[r2SCAN+rVV10] TlBiPo₂ [Fd-3m]: shear modulus G = 20 GPa, E = 50 GPa
[r²SCAN] SrBCF [Cmce]: shear modulus G = 72 GPa, E = 178 GPa
[r²SCAN] UO₃ [P2/m]: shear modulus G = 43 GPa, E = 107 GPa
[r²SCAN] Y₂O₂(SO₄) [C2/c]: shear modulus G = 52 GPa, E = 139 GPa
[r²SCAN] Ba₂Pt [P-3m1]: shear modulus G = 6 GPa, E = 16 GPa
[r²SCAN] WMnB [Pnma]: shear modulus G = 204 GPa, E = 502 GPa
[r²SCAN] CrNiSi [Pnma]: shear modulus G = 84 GPa, E = 213 GPa
[r2SCAN+rVV10] RbTlHg₂Br₆ [P2₁/m]: shear modulus G = 7 GPa, E = 19 GPa
[r²SCAN] LiAlSi₂O₆ [C2/c]: shear modulus G = 85.4 GPa, E = 215 GPa; vs lab value: shear modulus = 72 GPa (spodumene, single crystal, 298 K, isotropic average); LiAlSi2O6 (keatite type, P41212): Young's modulus = 118 GPa (ceramic)
[r2SCAN+rVV10] CsSiPTe [P-1]: shear modulus G = 7.6 GPa, E = 19.6 GPa
[r²SCAN] LaRe₂Si₂ [I4/mmm]: shear modulus G = 43 GPa, E = 117 GPa
[r2SCAN+rVV10] AgHg₂InSe₄ [I-42m]: shear modulus G = 12 GPa, E = 33 GPa